First-principles data

crystal, space group, functional, remark, result
orthorhombic TmSeF, "Pnma, no. 62", r2SCAN meta-GGA, 4f levels left out, energy above hull (E_hull) 0.0 meV per atom; density 7.25 g/cm3
monoclinic gadolinium nickel oxide GdNi₂O₄, "C2/c, no. 15", r2SCAN+U, -, energy above hull (E_hull) 118 meV per atom; density 7.22 g/cm3
monoclinic TiRbCsSe₂S, "C2/m, no. 12", r2SCAN+rVV10, -, energy above hull (E_hull) 32 meV per atom; E_coh per atom 4.02 eV/atom; density 3.66 g/cm3
triclinic C₃₀H₄₄N₂O₄, "P1̄, no. 2", r2SCAN+rVV10, -, energy above hull (E_hull) 154 meV per atom; E_coh per atom 4.60 eV/atom; density 1.26 g/cm3
monoclinic silver rhodium bromide AgRhBr₄, "C2/m, no. 12", r2SCAN+rVV10, -, energy above hull (E_hull) 42 meV per atom; E_coh per atom 2.97 eV/atom; density 5.83 g/cm3
orthorhombic Fr₈Sb₂Te, "Immm, no. 71", r2SCAN+rVV10, -, energy above hull (E_hull) 0.0 meV per atom; density 6.17 g/cm3; formation enthalpy with spin-orbit coupling -0.690 eV/atom
NiCO4, P21, r2SCAN+U, -, energy above hull (E_hull) 106 meV per atom; density 3.56 g/cm3
RbMgPdCl6, C2, r2SCAN+rVV10, -, energy above hull (E_hull) 73 meV per atom; E_coh per atom 3.20 eV/atom; density 2.82 g/cm3
KYSiSe4, P21, r2SCAN+rVV10, -, energy above hull (E_hull) 0.0 meV per atom; E_coh per atom 4.41 eV/atom; density 4.08 g/cm3
triclinic C₃₄H₂₄F₆MnN₄O₈, "P1̄, no. 2", r2SCAN+rVV10, -, energy above hull (E_hull) 291 meV per atom; E_coh per atom 5.19 eV/atom; density 1.76 g/cm3
orthorhombic potassium sodium plutonium oxide K₂NaPuO₅, "Immm, no. 71", r2SCAN+U, -, energy above hull (E_hull) 80 meV per atom; density 4.55 g/cm3
triclinic UEu₂K₄Ge₄O₁₆, "P1̄, no. 2", r2SCAN meta-GGA, -, energy above hull (E_hull) 0.0 meV per atom; E_coh per atom 5.17 eV/atom; density 4.67 g/cm3; formation enthalpy with spin-orbit coupling -2.433 eV/atom
monoclinic rubidium aluminum arsenide Rb₆AlAs₃, "P2₁/m, no. 11", r2SCAN+rVV10, -, energy above hull (E_hull) 0.0 meV per atom; E_coh per atom 2.38 eV/atom; density 3.75 g/cm3
CuCd2InS4, I-42m, r2SCAN meta-GGA, -, energy above hull (E_hull) 11 meV per atom; E_coh per atom 3.25 eV/atom; density 4.75 g/cm3
trigonal francium indium bromide FrInBr₃, "P3̄, no. 147", r2SCAN+rVV10, -, energy above hull (E_hull) 15 meV per atom; density 4.77 g/cm3; formation enthalpy with spin-orbit coupling -1.392 eV/atom
monoclinic thallium silver indium bromide Tl₂AgInBr₆, "P2₁/c, no. 14", r2SCAN+rVV10, -, energy above hull (E_hull) 3 meV per atom; E_coh per atom 2.82 eV/atom; density 6.11 g/cm3; formation enthalpy with spin-orbit coupling -0.843 eV/atom
monoclinic barium platinum nitride Ba₄PtN, "C2/m, no. 12", r2SCAN+rVV10, -, energy above hull (E_hull) 57 meV per atom; E_coh per atom 3.90 eV/atom; density 5.28 g/cm3; formation enthalpy with spin-orbit coupling -0.574 eV/atom
orthorhombic lanthanum aluminum oxide La₃AlO₆, "Cmc2₁, no. 36", r2SCAN meta-GGA, -, energy above hull (E_hull) 23 meV per atom; E_coh per atom 6.87 eV/atom; density 5.76 g/cm3
triclinic copper manganese oxide Cu₃Mn₂O₈, "P1̄, no. 2", r2SCAN+U, -, energy above hull (E_hull) 200 meV per atom; density 4.76 g/cm3
orthorhombic yttrium bismuth oxide YBiO₃, "Pnma, no. 62", r2SCAN meta-GGA, -, energy above hull (E_hull) 53 meV per atom; E_coh per atom 5.53 eV/atom; density 7.63 g/cm3; formation enthalpy with spin-orbit coupling -2.459 eV/atom
monoclinic radium calcium uranium oxide Ra₄CaU₃O₁₂, "C2/m, no. 12", r2SCAN+U, -, energy above hull (E_hull) 0.0 meV per atom; density 8.77 g/cm3
monoclinic calcium copper chromium selenide CaCuCrSe₃, "P2₁/m, no. 11", r2SCAN meta-GGA, -, energy above hull (E_hull) 64 meV per atom; E_coh per atom 3.97 eV/atom; density 5.30 g/cm3
RbCuRhCl6, C2, r2SCAN+U+rVV10, -, energy above hull (E_hull) 53 meV per atom; density 3.21 g/cm3
Sr4Fe3WO12, P4/mmm, r2SCAN+U, -, energy above hull (E_hull) 3 meV per atom; density 6.13 g/cm3